Simulation summary

With an independent-particle absorption spectrum (r2SCAN, shifted to HSE06's gap), we obtain for Cu₁₆Cd₇ZnSi₈S₃₂ [Cm] (gap: HSE06, wavelength: 589, thickness: 500) a calculated blueshift of the optical absorption onset from the electronic band gap of 0.20 eV, an index of refraction at 589 nm of 2.60 and a Δn(589 nm) of 0.063.

With r²SCAN, we obtain for Ba₂GeSi₃ [Fmmm] a volume-normalised absorption cross-section of a small spherical particle in water over 400–700 nm of 21 μm²/μm³ and a volume-normalised absorption cross-section of a small spherical particle in water over 700–1350 nm of 8.7 μm²/μm³.

Calculations on Cd2SnGeP4 [I-4] (at 300 K) with r²SCAN yield an a-axis lattice thermal conductivity of a single 100 nm grain of 4.7 W m⁻¹ K⁻¹, an intragranular κ_lat along the b axis (grain size 100 nm) of 4.7 W m⁻¹ K⁻¹ and a lattice contribution to the thermal conductivity along c within one grain of size 100 nm of 4.1 W m⁻¹ K⁻¹.

Calculations on tau-Ni₂₀Al₃B₆ with r²SCAN yield a width of the energy window where the principal components of Re ε differ in sign of 0.00 eV, a C*ab of 9, a L* of 78, an a* of 0.00, a b* of 9 and a minimum plasma frequency over polarization directions of 2.97 eV.

With r2SCAN+rVV10, we obtain for (N₂H₆)Cl₂ [Pa3̄] a magnitude of e²qQ/h at the H site of 0.155 MHz, a highest NQR transition frequency for H of 0.119 MHz, a Vzz at the Cl nucleus of -2.47 ×10²¹ V/m², a (Vxx − Vyy)/Vzz at the Cl site of 0.00, a magnitude of e²qQ/h at the Cl site of 4.88 MHz and a highest NQR transition frequency for Cl of 2.44 MHz.

With r2SCAN+rVV10, we obtain for AgScTe2 [P-421m] (at 300 K) a median free path of the heat carriers of 21 nm, a median phonon group velocity (heat-carrying modes) of 1.6 km s⁻¹ and a median lifetime of heat-carrying phonons of 11 ps.

With r²SCAN, we obtain for V₂WMo₂ [R3̄m] a calculated Eg (with SOC) of 0.00 eV.

With r2SCAN+rVV10, we obtain for Sn2GeS6 [R-3] (at 1 GPa) a volume change of -3.126 %.

Calculations on the (101) surface of defect chalcopyrite CdIn2Se4 [I-4] with r2SCAN+rVV10 (remark: may be polar) yield an E_surf of 0.57 J m-2.

With HSE06, we obtain for a native N interstitial (Nᵢ) in Zr₃O₃N₂ [Cm] (remark: further charges may be stable) an ε(−/3−) − Ev of 2.64 eV and an Ec − ε(−/3−) of 1.24 eV.

Calculations on Cs₂Rb₄BiSb [P6̄m2] with r2SCAN+rVV10 shifted to the HSE06 gap yield a refractive index for 589 nm light polarised normal to the c axis of 2.49 and a refractive index along the c axis at 589 nm of 3.16.

With r²SCAN, we obtain for NbMo₁₅ [Pm3̄m] (spin-restricted) a mean atomic volume of 15.8 Å3/atom.

With r2SCAN with spin–orbit coupling, we obtain for negative charge carriers (e⁻) in chalcopyrite MgSnP₂ a Seebeck coefficient (1e+18 cm⁻³ doping, 600 K) of -483 μV K⁻¹, a Seebeck coefficient (1e+19 cm⁻³ doping, 600 K) of -311 μV K⁻¹, a Seebeck coefficient (1e+20 cm⁻³ doping, 600 K) of -217 μV K⁻¹ and a Seebeck coefficient (1e+21 cm⁻³ doping, 600 K) of -119 μV K⁻¹.

With r²SCAN, we obtain for Y2Cr4Al3C3 [C2/c] a single-crystal elastic constant C46 of 0.2 GPa.

Calculations on a Mg-for-Zn substitution (Mg_Zn) in indium gallium zinc oxide [R3m] (at the allowed chemical potentials that minimize its formation energy) with r2SCAN with HSE06 band edges yield an energy of defect formation with the Fermi level at the gap centre of -0.04 eV.

Calculations on CoMn [Pm3̄m] with PBEsol yield a 589 nm reflectivity of 60.83 %, an index of refraction at 589 nm of 4.157, an extinction coefficient k at 589 nm of 3.981, an index of refraction at 193 nm of 0.868 and an extinction coefficient k at 193 nm of 1.829.